Computed values

With PET-OMat-S (machine-learned potential), we obtain for Al4GaInSb2As4 (C2/m, #12) a bulk modulus of 59 GPa.
With r2SCAN+rVV10, we obtain for NaCdInSb2 (P2/m) a bulk modulus of 30 GPa.
Experiment gives Si (diamond, Fd-3m) a bulk modulus of 99 GPa. Calculations on type-VIII clathrate Si with r2SCAN meta-GGA yield a bulk modulus of 87 GPa.
With PET-MAD-S 1.6 (machine-learned potential), we obtain for Mo2Na8N4S3O (P1, #1) a bulk modulus of 32 GPa.
With r2SCAN meta-GGA, we obtain for SrAsF5 (Pbcm, #57) a bulk modulus of 41 GPa.
With GGA-PBEsol, we obtain for BiAcCs2Te4 (P2/m, #10) a bulk modulus of 26 GPa.
With GGA-PBEsol, we obtain for In6AsSb5 (P3m1, #156) a bulk modulus of 44 GPa.
Calculations on Ti2ZrGe (Cmcm, #63) with r2SCAN meta-GGA yield a bulk modulus of 126 GPa.